Calculated properties

Ti<sub>3</sub>CoPt<sub>2</sub>Si<sub>3</sub> (P3m1, no. 156); OFR2; N(E) within ~0.2 eV of E<sub>F</sub> 0.546 states/eV per atom
Ca<sub>2</sub>Ce<sub>2</sub>H<sub>9</sub> (I4/mmm, no. 139); r²SCAN; first-stage gravimetric H<sub>2</sub> release capacity 0.18 %
C15 HfW2 (Fd-3m), (331) surface; r²SCAN; electron work function 3.80 eV
V<sub>3</sub>BO<sub>6</sub> (211) (Pnma, no. 62); r²SCAN; surface formation energy 1.55 J/m2
La<sub>3</sub>Cu<sub>3</sub>Zn (Cmcm, no. 63); r²SCAN; (ρλ)_max (worst transport axis) 21.4 ×10⁻¹⁶ Ω m²
NiP<sub>4</sub>O<sub>11</sub> (P-1, no. 2); r2SCAN+U and HSE06; static k value 5.1
PrY<sub>3</sub>S<sub>6</sub> (100) (P2<sub>1</sub>/m, no. 11), S-terminated, with Y and S beneath, from the bulk band edges; HSE06 (remark: 4f levels left out); surface electron affinity (EA) 3.90 eV
CuMg<sub>14</sub>AlO<sub>16</sub> (Pmmm, no. 47), absolute temperature 300 K; r²SCAN; frequency below which phonons contribute 50% of κ<sub>L</sub> 85 cm^-1; frequency below which phonons contribute 90% of κ<sub>L</sub> 349 cm^-1
CrV<sub>2</sub>O<sub>4</sub> (Imma, no. 74); r2SCAN+U; theoretical direct gap E<sub>g</sub>^dir 0.83 eV
Y<sub>2</sub>CoRhGa (Imm2, no. 44); r²SCAN; average spin moment per Co atom including induced moments 1.04 μB
As<sub>2</sub>S<sub>2</sub>Se (R-3m, no. 166), (0001) biaxial strain, ε = -0.75%; rev-vdW-DF2; E(ε) − E(0) 1.019 meV/atom; half-trace of the in-plane stress tensor (compression negative) -0.998 GPa
CaHF (F-43m, no. 216); r²SCAN; number of 1s electrons per hydrogen atom in filled states 1.7; occupied H 1s band center relative to the valence band maximum -0.37 eV; number of 2p electrons per fluorine atom in filled states 5.8; occupied F 2p band center relative to the valence band maximum -4.03 eV
PuB<sub>2</sub>O<sub>6</sub> (C2, no. 5); r2SCAN+rVV10; nearest-neighbour B–O distance 1.33 Å; nearest-neighbour Pu–O distance 1.74 Å
olivine LiMgPO<sub>4</sub>, absolute temperature 300 K; r²SCAN; cubic-to-harmonic force ratio in percent at classical thermal displacements 13; 4ph percentage of the scattering rate of heat-carrying modes 11; wave-like tunneling share of κ<sub>L</sub> in percent 10
Mn<sub>2</sub>CrSiS<sub>6</sub> (R3, no. 146), lattice parameters set to Mn<sub>2</sub>CrGeS<sub>6</sub> values; r²SCAN; mean nearest-neighbour distance 2.383 Å; mean bond length between the Si site and its 6 nearest neighbours 2.357 Å
DyAgSe<sub>2</sub> (P2<sub>1</sub>2<sub>1</sub>2<sub>1</sub>, no. 19); r2SCANh (remark: 4f levels left out); theoretical direct gap E<sub>g</sub>^dir 2.11 eV; theoretical band gap in the presence of spin-orbit coupling 2.09 eV
Cu (110)/AgInSe<sub>2</sub> (110); r2SCAN+rVV10; shortest nearest-neighbour distance across the interface 2.43 Å; interface dipole (ID) -0.262 eV
Li<sub>2</sub>AuPS<sub>4</sub> (I-4, no. 82); r²SCAN; V/N 20.1 Å3/atom
La<sub>6</sub>Zn<sub>5</sub>Bi (Cmmm, no. 65); r²SCAN; partial DOS of La 5d states at E<sub>F</sub> per eV and La atom 1.02; partial DOS of La 4f states at E<sub>F</sub> per eV and La atom 0.092; partial DOS of Zn 3d states at E<sub>F</sub> per eV and Zn atom 0.011; partial DOS of Bi 6s states at E<sub>F</sub> per eV and Bi atom 0.016; partial DOS of Bi 6p states at E<sub>F</sub> per eV and Bi atom 0.16
La<sub>5</sub>In<sub>2</sub>Ga (Pbam, no. 55); r²SCAN; ΔE<sub>f</sub> -0.54 eV/atom
ScRu2IrC (P4/mmm); r²SCAN; ε<sub>1</sub> at 633 nm 21; imaginary part of the dielectric function at 633 nm 18
Sr<sub>3</sub>ZnTa<sub>2</sub>O<sub>9</sub> (P-3m1, no. 164), mobile holes (h⁺); r2SCAN + spin-orbit coupling; highest power factor normalised by the relaxation time at 300 K 51 ×10¹⁰ W/(m K² s); highest power factor normalised by the relaxation time at 600 K 95 ×10¹⁰ W/(m K² s); highest power factor normalised by the relaxation time at 900 K 110 ×10¹⁰ W/(m K² s)
Hg2SnBr2 (R-3m); r2SCAN+rVV10; V/N 33.8 Å3/atom
Ni<sub>2</sub>SnPbO<sub>6</sub> (R3, no. 146); MACE-MPA-0 (machine-learned potential) (remark: doubtful: the cell and its end members may not have kept one structure); enthalpy of mixing ΔH<sub>mix</sub> from the R-3 end members NiSnO<sub>3</sub> and NiPbO<sub>3</sub> -124.2 meV/atom